Simulation summary

PET-OMat-S (machine-learned potential) run on zinc-blende Si0.5Ge0.5 finished: unit-cell volume = 175.6 Å³, number of atoms in the cell = 8, volume per atom = 21.95 Å³
DFT (r2SCAN) run on B2 RuV finished: unit-cell volume (Z = 1) = 26.90 Å³
DFT (r2SCAN) run on NbRhSb (P63mc) finished: unit-cell volume (6 atoms) = 107.2 Å³, volume per atom = 17.87 Å³
r2SCAN+rVV10 run on rhombohedral Ag3K2CsSb2 (R-3m, No. 166) finished: unit-cell volume (hexagonal axes) = 761.3 Å³, number of atoms in the cell = 24
DFT-PBEsol run on orthorhombic InAu3Pd (Cmcm, No. 63) finished: unit-cell volume = 341.0 Å³, number of atoms in the cell = 20
BLYP run on chalcopyrite ZnGeP2 finished: unit-cell volume (Z = 4) = 354.6 Å³
MACE-MPA-0 (machine-learned potential) run on monoclinic ZnMgSe2 (Cm, No. 8) finished: unit-cell volume = 408.2 Å³, number of formula units Z = 4
r2SCAN+U run on Cs2V2O(PO4)2 (P-1) finished: unit-cell volume = 263.0 Å³, number of atoms in the cell = 15